{"formula": "D022 TiAl3", "case": "substitutional zirconium on the aluminum site (site 1 of 2), 1 out of 27", "xc": "optB88-vdW", "density of states within about 0.4 eV of the Fermi level [states/eV per atom]": 0.491}
{"formula": "tetragonal CrRh5Pt2", "sg": "I4/mmm, tetragonal", "xc": "DFT (r2SCAN)", "sizes of spin moments (with spin-orbit coupling, Cr) [μB]": 2.52, "sizes of spin moments (with spin-orbit coupling, Rh) [μB]": 0.35, "sizes of spin moments (with spin-orbit coupling, Pt) [μB]": 0.20, "net spin moment (with spin-orbit coupling) [μB per formula unit]": 0.53}
{"formula": "tetragonal SrTe2", "sg": "I4/mcm, tetragonal", "xc": "r2SCAN+rVV10", "rms displacement along one axis at 0 K (Sr) [Å]": 0.046, "rms displacement along one axis at 0 K (Te) [Å]": 0.042}
{"formula": "Bi2Ge3O9", "sg": "P63/m", "xc": "DFT (r2SCAN)", "shear modulus [GPa]": 35.0, "Young's modulus [GPa]": 85.0, "Poisson ratio": 0.22, "density [g/cm³]": 6.16, "hydrostatic bulk modulus [GPa]": 49.7, "universal anisotropy index": 0.32}
{"formula": "Y2RhSi2", "sg": "C2/m", "xc": "DFT (r2SCAN)", "rms displacement at 298 K (Y, a) [Å]": 0.073, "rms displacement at 298 K (Y, b) [Å]": 0.074, "rms displacement at 298 K (Y, c) [Å]": 0.072, "rms displacement at 298 K (Rh, a) [Å]": 0.069, "rms displacement at 298 K (Rh, b) [Å]": 0.066, "rms displacement at 298 K (Rh, c) [Å]": 0.071}
{"formula": "β-Al2TiO5", "xc": "DFT (r2SCAN)", "Debye mean of the sound speeds [km/s]": 5.89, "highest sound speed in any direction [km/s]": 10.37, "lowest sound speed in any direction [km/s]": 4.56, "acoustic impedance of a polycrystal [MRayl]": 35.7, "least lattice thermal conductivity at 300 K by Cahill's model [W/(m K)]": 1.59}
{"formula": "tetragonal MgCr5S8", "sg": "I-4m2, tetragonal", "xc": "r2SCAN+U and HSE06", "remark": "signs depend on the cell's orientation", "piezoelectric stress coefficient (e15) [C/m²]": 0.25, "piezoelectric stress coefficient (e31) [C/m²]": -0.16}
{"formula": "ScNb5", "sg": "Cmmm", "xc": "DFT-PBEsol", "lowest optical phonon at the zone centre (negative if imaginary) [cm⁻¹]": 113.5}
{"formula": "cubic FrTaN2", "sg": "Fd-3m, cubic", "xc": "DFT (r2SCAN)", "electron density of states mass [m_e]": 0.77, "effective density of conduction states at 300 K [per cm³]": 1.7e+19, "distance to the next conduction band [eV]": 0.00, "hole mass [m_e]": 0.58, "hole density of states mass [m_e]": 4.2, "effective density of valence states at 300 K [per cm³]": 2.2e+20}
{"formula": "rhombohedral Ru3Sn2S2", "sg": "R-3m, rhombohedral", "xc": "DFT (r2SCAN)", "plasma frequency [eV]": 1.52, "rms Fermi velocity [×10⁵ m/s]": 2.17, "resistivity times mean free path [×10⁻¹⁶ Ω m²]": 49.1, "lowest plasma frequency [eV]": 0.96, "highest plasma frequency [eV]": 1.74, "resistivity times mean free path along best axis [×10⁻¹⁶ Ω m²]": 38.1}
{"formula": "Heusler ErPd2In", "xc": "DFT (r2SCAN)", "interband ε2 (3 eV)": 5.1, "interband ε2 (5 eV)": 8.4}
{"formula": "Au12In3Al", "sg": "P4/mmm", "xc": "DFT (r2SCAN)", "resistivity times mean free path along worst axis [×10⁻¹⁶ Ω m²]": 11.1}
{"formula": "tetragonal Pd4AgGaP", "sg": "P4/mmm, tetragonal", "xc": "PET-OMat-S (machine-learned potential)", "lowest optical phonon at the zone centre (negative if imaginary) [cm⁻¹]": 67.16}
{"formula": "orthorhombic Sr3Y2BiCu3FeO12", "sg": "Amm2, orthorhombic", "xc": "r2SCAN+U", "other spins edge below the valence band top [eV]": 0.00, "other spins edge above the conduction band bottom [eV]": 0.24}
{"formula": "monoclinic Co2PuBr8", "sg": "C2/m, monoclinic", "xc": "r2SCAN+U+rVV10", "field gradient Vzz (Co) [×10²¹ V/m²]": 2.74, "field gradient's asymmetry (Co)": 0.63, "quadrupole coupling size (Co) [MHz]": 27.8, "highest NQR line (Co) [MHz]": 5.71}
{"formula": "wurtz-stannite Cu2CdSiSe4", "xc": "DFT (r2SCAN)", "Frohlich mass (hole) [m_e]": 0.71, "Frohlich mass (electron) [m_e]": 0.12}
{"formula": "Os3O6Br4", "sg": "Pmmm", "xc": "r2SCAN+rVV10", "bulk modulus [GPa]": 75}
{"formula": "Sc2AgF8", "sg": "C2/m", "xc": "DFT-PBEsol", "remark": "without LO-TO splitting", "top optical phonon [cm⁻¹]": 527}
{"formula": "monoclinic Ba3SrAsSe2I", "sg": "Pm, monoclinic", "xc": "PET-OMat-S+D3(BJ) (machine-learned potential)", "volume [Å³ per atom]": 37}
{"formula": "tetragonal AgCl2F2", "sg": "P4/mbm, tetragonal", "xc": "r2SCAN+rVV10", "energy above hull [meV/atom]": 78, "cohesive energy [eV/atom]": 2.32, "density [g/cm³]": 3.97}
{"formula": "Ca4P2O", "sg": "I4/mmm", "xc": "DFT (r2SCAN)", "mean linear thermal expansion (100 K) [ppm/K]": 10.3, "mean linear thermal expansion (200 K) [ppm/K]": 14.2, "mean linear thermal expansion (300 K) [ppm/K]": 15.4, "mean linear thermal expansion (400 K) [ppm/K]": 16.0, "mean linear thermal expansion (500 K) [ppm/K]": 16.3, "mean linear thermal expansion (700 K) [ppm/K]": 16.5}
{"formula": "orthorhombic Cr2CoRh", "sg": "Pmmm, orthorhombic", "xc": "DFT (r2SCAN)", "absorption of a small sphere in water (400 to 700 nm) [μm²/μm³]": 10, "absorption of a small sphere in water (700 to 1350 nm) [μm²/μm³]": 4.5}
{"formula": "hexagonal LaAuGe", "sg": "P-6m2, hexagonal", "xc": "r2SCAN+SOC", "density of states within about 0.4 eV of the Fermi level [states/eV per atom]": 0.555}
{"formula": "trigonal CsKSn2As2", "sg": "P3m1, trigonal", "xc": "WC", "mean electron mass [electron masses]": 0.24}
{"formula": "BaYSe2", "sg": "R-3m", "xc": "r2SCAN+rVV10", "interband ε2 (3 eV)": 0.38, "interband ε2 (5 eV)": 5.6}
{"formula": "eta carbide (Fe2C)", "case": "(0 1 0) slab, terminated by Fe over C", "xc": "DFT (r2SCAN)", "outer atoms move out from slab middle (Fe) [Å]": -0.17}
{"formula": "cubic LaMgFe4", "sg": "F-43m, cubic", "xc": "DFT (r2SCAN)", "net moment [μB per atom]": 1.6}
{"formula": "Hf5Si4", "sg": "P63/mcm", "xc": "DFT (r2SCAN)", "nearest neighbours (Hf–Si) [Å]": 2.60, "nearest neighbours (Hf–Hf) [Å]": 2.78}
{"formula": "monoclinic Rh3Pt7", "sg": "C2/m, monoclinic", "xc": "DFT (r2SCAN)", "sizes of spin moments (with spin-orbit coupling, Pt) [μB]": 0.28, "net spin moment (with spin-orbit coupling) [μB per formula unit]": 3.74}
{"formula": "monoclinic Mg(H2PO4)2·2H2O", "sg": "P21/c, monoclinic", "xc": "r2SCAN+rVV10", "field gradient Vzz (Mg) [×10²¹ V/m²]": 0.26, "field gradient's asymmetry (Mg)": 0.36, "quadrupole coupling size (Mg) [MHz]": 1.25, "highest NQR line (Mg) [MHz]": 0.365, "field gradient Vzz (P) [×10²¹ V/m²]": 3.53, "field gradient's asymmetry (P)": 0.97}
{"formula": "monoclinic HfTiN2Br2", "sg": "P2/m, monoclinic", "xc": "r2SCAN+D3(BJ)", "hole mass (harmonic mean over directions) [m_e]": 1.205, "highest zone-centre vibration of the computed cell [cm⁻¹]": 717.1, "energy of mixing from TiNBr and HfNBr in the R-3m structure [meV/atom]": 15.57}
{"formula": "K2TlGeBr5", "sg": "Cmc21", "xc": "r2SCAN+rVV10", "mean Bader charge (K) [e]": 0.86, "mean Bader charge (Tl) [e]": 0.66, "mean Bader charge (Ge) [e]": 0.98, "mean Bader charge (Br) [e]": -0.67}